Calculated properties

Q: What does r2SCAN give for KTlO2 (R-3m)?
A: The unit cell volume (hexagonal axes, 12 atoms) is 188.5 Å³ and the volume per atom is 15.71 Å³.

Task: estimate the RPBE result for CaCu5-type YCu5.
Answer: unit cell volume (6 atoms) 93.73 Å³

Task: estimate the PBEsol result for CaBAs (C2/m).
Answer: conventional cell volume 246.5 Å³, number of formula units Z 4 and volume per atom 20.55 Å³

Q: What does BLYP give for Au2HfAl (Fm-3m)?
A: The cell volume V (Z = 4) is 304.6 Å³.

Task: estimate the HSE06 result for RhAl2 (Cmcm).
Answer: conventional cell volume (12 atoms) 167.4 Å³ and volume per atom 13.95 Å³

Task: estimate the r2SCAN+rVV10 result for CrI2 (I41/amd).
Answer: unit cell volume 797.5 Å³, number of formula units Z 8 and volume per atom 33.23 Å³

Q: What does rigid-ion Morse (force field) give for alpha-quartz SiO2 (P3221)?
A: The volume of the unit cell (Z = 3) is 114.1 Å³.

Task: estimate the PBE result for TiSi (Cmmm).
Answer: volume of the unit cell (4 atoms) 58.39 Å³

Task: estimate the r2SCAN+D3 result for Cs5Sc3Sb2Te10 (C2/m).
Answer: unit-cell volume (Z = 2) 1475 Å³

Task: estimate the r2SCAN result for Pb4SeS2Te (Pmmm).
Answer: conventional cell volume 236.6 Å³ and number of formula units Z 1

Task: estimate the r2SCAN0 result for Cs2Hf3O6(O2) (P21/m).
Answer: volume of the unit cell (Z = 2) 474.8 Å³

Task: estimate the CHGNet 0.3.0 (machine-learned potential) result for Sr2ZrSnO6 (P4/mmm).
Answer: unit-cell volume (10 atoms) 143.7 Å³ and volume per atom 14.37 Å³

Task: estimate the HSE06 result for KLiLu2O4 (P-3m1).
Answer: volume of the unit cell 118.5 Å³, number of atoms in the cell 8 and volume per atom 14.81 Å³

Q: What does r2SCAN give for Cu3AgZn4 (I4/mmm)?
A: The unit cell volume (Z = 2) is 212.0 Å³.

Task: estimate the r2SCAN result for CrSeBr (Pmmn).
Answer: unit-cell volume 150.8 Å³ and number of formula units Z 2

Task: estimate the PBE result for KOs2S6 (Fd-3m).
Answer: cell volume V (Z = 8) 1736 Å³ and volume per atom 24.11 Å³

Q: What does r2SCAN give for Ti4CrGe3 (I4/mcm)?
A: The unit cell volume (Z = 4) is 492.2 Å³ and the volume per atom is 15.38 Å³.

Q: What does PBE+U give for K2Ti7V2O19 (C2/m)?
A: The unit cell volume (Z = 2) is 739.2 Å³.

Q: What does r2SCAN give for V6WSi (Pm-3)?
A: The unit cell volume (8 atoms) is 107.7 Å³.

Task: estimate the r2SCAN result for MnZnGe (P4/nmm).
Answer: cell volume V (6 atoms) 94.56 Å³

Task: estimate the r2SCAN result for WMoSi2 (P21/m).
Answer: volume of the conventional unit cell 112.2 Å³ and number of atoms in the cell 8

Q: What does r2SCAN give for Co21In2B6 (Fm-3m)?
A: The volume of the conventional unit cell (Z = 4) is 1170 Å³.

Task: estimate the PET-OMat-S (machine-learned potential) result for GeSc2SeTe3 (Imm2).
Answer: unit cell volume 394.9 Å³ and number of formula units Z 2

Task: estimate the r2SCAN result for B4NP2As (Pm).
Answer: unit cell volume 84.86 Å³, number of atoms in the cell 8 and volume per atom 10.61 Å³